DFT results

crystal  symmetry  method  result
Li2CoSnO4  C2  r2SCAN+U  electron effective mass at 2° from the normal to the ab plane 0.50 m₀; conduction-band effective mass normal to that direction 0.40 m₀
triclinic C7H11N3O2S  P-1  r2SCAN+rVV10  electron effective mass at 4° from the b axis 3.2 m₀; mn* at 4° to the bc-plane normal 5.8 m₀; electron effective mass in a direction tilted 11 degrees from the c axis 23 m₀
monoclinic HgTl2SiF6  C2/m  DFT-r2SCAN  electron effective mass along the a axis 0.53 m₀; b-axis electron effective mass 0.59 m₀; effective electron mass along c* 0.82 m₀
Gd2W4O15  P-1  DFT-r2SCAN  effective electron mass at 11° to the a direction 4.8 m₀; electron effective mass at 11° from the normal to the ac plane 30 m₀
monoclinic V3BrCl7  Cm  r2SCAN+U+rVV10  b-axis electron effective mass 3.8 m₀; electron effective mass along the a axis 5.6 m₀
monoclinic CaAsO2I  P2_1/m  DFT-r2SCAN  b-axis electron effective mass 0.39 m₀; electron effective mass in a direction tilted 19 degrees from the c axis 1.1 m₀; mn* at 19° to the bc-plane normal 8.1 m₀
orthorhombic Cu2Li3F7  Cmc2_1  DFT-r2SCAN  b-axis electron effective mass 13 m₀; electron mass parallel to the c-axis 16 m₀
Ca3ZnO4  Pmn21  DFT-r2SCAN  electron effective mass along the a axis 0.39 m₀; b-axis electron effective mass 0.41 m₀; electron mass parallel to the c-axis 0.50 m₀
triclinic Np2FrO6  P-1  DFT-r2SCAN  electron m* at 21° relative to [111] 2.6 m₀; electron effective mass in a direction tilted 9 degrees from the c axis 5.4 m₀
monoclinic C6H2Cl4  P2_1/c  r2SCAN+rVV10  electron m* at 27° relative to [10−1] 2.3 m₀; b-axis electron effective mass 3.3 m₀; electron m* at 21° relative to [101] 4.3 m₀
KOsOBr4  C2/m  r2SCAN+rVV10  effective electron mass at 4° to the a direction 1.8 m₀; electron effective mass at 4° from the normal to the ab plane 10 m₀; b-axis electron effective mass 13 m₀
triclinic VAgTl2Br6  P-1  r2SCAN+U+rVV10  mn* at 19° to the bc-plane normal 9.1 m₀; electron m* at 5° relative to [011] 23 m₀
trigonal PuRhCdO6  P-31c  DFT-r2SCAN  effective mass of conduction electrons within the a–b plane 5.0 m₀
triclinic RbYSeO3Cl2  P-1  DFT-r2SCAN  electron effective mass at 3° from the b axis 3.6 m₀; effective electron mass at 4° to the a direction 4.5 m₀
rhombohedral ScI3O9  R-3  r2SCAN+rVV10  effective mass of conduction electrons within the a–b plane 3.7 m₀; electron mass parallel to the c-axis 0.79 m₀
monoclinic Li4Ni3MnP4O16  Pm  r2SCAN+U  b-axis electron effective mass 3.1 m₀
monoclinic Mo3CsO9  C2/m  r2SCAN+U  b-axis electron effective mass 0.46 m₀
orthorhombic MgRb2IBr3  Immm  r2SCAN+rVV10  b-axis electron effective mass 0.31 m₀; electron effective mass along the a axis 0.36 m₀; electron mass parallel to the c-axis 0.60 m₀
monoclinic C3H10Br3NSn  P2_1  r2SCAN+rVV10  electron effective mass in a direction tilted 16 degrees from the c axis 0.69 m₀; mn* at 16° to the bc-plane normal 0.96 m₀; b-axis electron effective mass 0.97 m₀
Cs2NaVSe4  P21/m  r2SCAN+rVV10  b-axis electron effective mass 2.7 m₀; effective electron mass at 24° to the a direction 3.2 m₀; electron m* at 11° relative to [10−1] 8.0 m₀
orthorhombic CrSbS3  Pnma  r2SCAN+rVV10  electron effective mass along the a axis 0.65 m₀; b-axis electron effective mass 1.1 m₀; electron mass parallel to the c-axis 4.2 m₀
orthorhombic NaBiC2O6  Pmc2_1  DFT-r2SCAN  b-axis electron effective mass 0.85 m₀; electron effective mass along the a axis 0.92 m₀; electron mass parallel to the c-axis 5.0 m₀
HgIn2ZrBr6  R3  r2SCAN+rVV10  effective mass of conduction electrons within the a–b plane 6.4 m₀; electron mass parallel to the c-axis 3.8 m₀
tetragonal AuRbTe2  P4/mbm  r2SCAN+rVV10  effective mass of conduction electrons within the a–b plane 2.7 m₀; electron mass parallel to the c-axis 0.24 m₀